First-principles data

Q: What does r2SCAN give for Pd<sub>3</sub>S<sub>2</sub>Sb<sub>2</sub> (I2<sub>1</sub>3, no. 199)?
A: The NN Pd–S separation is 2.34 Å and the NN Pd–Sb separation is 2.71 Å.

Q: What does r2SCAN+rVV10 give for BaCeCl<sub>8</sub>Na<sub>2</sub> (P2/m, no. 10)?
A: The NN Ce–Cl separation is 2.71 Å, the NN Na–Cl separation is 2.81 Å and the NN Ba–Cl separation is 3.05 Å.

Q: What does r2SCAN give for Ag<sub>2</sub>Au<sub>2</sub>Ca<sub>5</sub> (Cmce, no. 64)?
A: The Au–Au nearest-neighbor distance is 2.87 Å, the NN Ca–Au separation is 3.09 Å and the NN Ca–Ag separation is 3.12 Å.

Q: What does r2SCAN+U+rVV10 give for Cl<sub>6</sub>NiRbZn (C2, no. 5)?
A: The NN Ni–Cl separation is 2.25 Å, the NN Zn–Cl separation is 2.34 Å and the NN Rb–Cl separation is 3.21 Å.

Q: What does r2SCAN give for Cu<sub>2</sub>Mg<sub>2</sub>Y (P2<sub>1</sub>/m, no. 11)?
A: The NN Mg–Cu separation is 2.56 Å and the NN Y–Cu separation is 2.79 Å.

Task: estimate the r2SCAN result for Cr<sub>2</sub>Ni<sub>5</sub>Ru (Immm, no. 71).
Answer: NN Cr–Ni separation 2.52 Å, NN Cr–Ru separation 2.52 Å and Ni–Ni nearest-neighbor distance 2.52 Å

Q: What does r2SCAN give for Pd<sub>6</sub>VZn (P4/mmm, no. 123)?
A: The Pd–Pd nearest-neighbor distance is 2.71 Å, the NN V–Pd separation is 2.71 Å and the NN Pd–Zn separation is 2.74 Å.

Q: What does r2SCAN+U give for AsCoHO<sub>5</sub>Sr (P2<sub>1</sub>2<sub>1</sub>2<sub>1</sub>, no. 19)?
A: The NN H–O separation is 0.97 Å, the NN As–O separation is 1.69 Å, the NN Co–O separation is 1.97 Å and the NN Sr–O separation is 2.48 Å.